- SnSSe (#186): PBE+D3 unit cell volume (Z = 2) 151.4 Å³